r2SCAN run on SrAlH5 [Pbcm], at 600 K finished: median free path of the heat carriers = 15 nm, median phonon group velocity (heat-carrying modes) = 2.9 km/s, thermal-conductivity-weighted median phonon lifetime = 4.8 ps